First-principles data

According to r2SCAN+rVV10, NbI₄Cl (I4) has a cell volume (12 atoms) of 460.7 Å³.
According to DFT-r2SCAN, LiV6O15 (Cm) has a unit cell volume of 516.1 Å³ and a number of formula units Z of 2.
At the SevenNet-0 (machine-learned potential) level, Na₄HClBr₂ (P2/m) shows a conventional cell volume of 187.7 Å³ and a number of formula units Z of 1.
According to DFT-HSE06, potassium copper arsenide (K₃Cu₃As₂) (R-3m) has a cell volume V (hexagonal axes) of 606.2 Å³, a number of formula units Z of 3 and a volume per atom of 25.26 Å³.
At the rev-vdW-DF2 level, aluminum gallium nitride (AlGaN₂) (C2/m) shows a volume of the conventional unit cell (16 atoms) of 247.8 Å³ and a volume per atom of 15.49 Å³.
At the MACE-MPA-0 (machine-learned potential) level, HfTiSi2 (Pmc21) shows a cell volume of 128.0 Å³, a number of atoms in the cell of 8 and a volume per atom of 16.00 Å³.
At the DFT-PBE level, Sc4AlN5 (C2/m) shows a volume of the conventional unit cell of 218.6 Å³ and a number of atoms in the cell of 20.
According to DFT-r2SCAN, the Hf-Zn-In compound Hf₆ZnIn₅ (Cmmm) has a unit cell volume (24 atoms) of 498.5 Å³.
At the PET-OMAD-S+D3(BJ) (machine-learned potential) level, lanthanum orthotantalate (Cmc2₁) shows a unit cell volume of 330.6 Å³ and a number of atoms in the cell of 24.
At the DFT-PBEsol level, potassium tungsten oxide (K₃W₄O₁₂) (Im-3m) shows a cell volume V (Z = 2) of 469.5 Å³.
According to PET-OMat-S (machine-learned potential), YAgGa2Al (I-4m2) has a cell volume V (Z = 2) of 193.2 Å³ and a volume per atom of 19.32 Å³.
At the PET-OMat-S (machine-learned potential) level, Heusler MnNi₂Sb shows a volume of the unit cell of 221.6 Å³ and a number of formula units Z of 4.
At the DFT-PBE level, zinc-blende cadmium(II) selenide shows a unit cell volume (8 atoms) of 236.5 Å³.
At the AM05 level, strontium aluminum selenide (SrAl₂Se₄) (P4/nbm) shows a conventional cell volume (Z = 2) of 370.6 Å³ and a volume per atom of 26.47 Å³.
According to DFT-r2SCAN, the Y-Zr-Ga compound YZrGa₃ (Cmcm) has a unit-cell volume of 402.4 Å³ and a number of formula units Z of 4.
According to MACE-MPA-0 (machine-learned potential), Ga₃AsSb₂ (I-4m2) has a conventional cell volume of 333.0 Å³ and a number of atoms in the cell of 12.
At the DFT-PBE level, zirconium titanate (I-4m2) shows a unit cell volume of 158.1 Å³ and a number of atoms in the cell of 12.
At the DFT-PBE level, vanadium manganese boride (VMnB₈) (P2/m) shows a unit cell volume (Z = 1) of 74.68 Å³ and a volume per atom of 7.468 Å³.
According to EAM (force field), ZrAuCu (P-6m2) has a volume of the unit cell (Z = 1) of 53.17 Å³ and a volume per atom of 17.72 Å³.
At the MACE-MPA-0 (machine-learned potential) level, rubidium copper oxide (RbCuO) (Cmcm) shows a cell volume (12 atoms) of 291.8 Å³ and a volume per atom of 24.31 Å³.
At the DFT-PBE level, the Cs-Bi compound CsBi (P4/mmm) shows a unit cell volume of 82.56 Å³ and a number of atoms in the cell of 2.
According to DFT-PBE, rhombohedral germanium monotelluride has a cell volume (hexagonal axes, 6 atoms) of 168.5 Å³.
According to CHGNet 0.3.0 (machine-learned potential), BaFCl (P4/nmm) has a unit cell volume of 146.0 Å³, a number of formula units Z of 2 and a volume per atom of 24.33 Å³.
At the MACE-MPA-0+D3(BJ) (machine-learned potential) level, BiSbTe3 (P2/m) shows a unit cell volume of 328.1 Å³ and a number of atoms in the cell of 10.
According to rev-vdW-DF2, the Ba-La-Ga compound BaLaGa₄ (P6/mmm) has a volume of the conventional unit cell of 155.8 Å³, a number of formula units Z of 1 and a volume per atom of 25.97 Å³.
According to DFT-PBEsol, barium rhodium germanide (BaRh₃Ge₂) (P6/mmm) has a volume of the unit cell of 107.0 Å³, a number of atoms in the cell of 6 and a volume per atom of 17.84 Å³.
According to HSE12s, LiAgIn2SeS3 (P1) has a volume of the unit cell (Z = 1) of 196.6 Å³ and a volume per atom of 24.58 Å³.
At the DFT-PBEsol level, Ca₆SeS₄ (C2/m) shows a unit cell volume of 544.0 Å³ and a number of formula units Z of 2.
At the DFT-r2SCAN level, mercury indium telluride (HgIn₂Te₄) (Ama2) shows a unit cell volume (28 atoms) of 1019 Å³.
At the SevenNet-0 (machine-learned potential) level, InGaAlAs3 (P3m1) shows a unit cell volume (6 atoms) of 153.4 Å³ and a volume per atom of 25.57 Å³.
At the DFT-HSE06 level, Cs₂Rb₂Ag₂PAs (Pm) shows a unit cell volume (8 atoms) of 278.4 Å³.
According to DFT-r2SCAN, InGaS₂Se (Cm) has a conventional cell volume (10 atoms) of 252.3 Å³.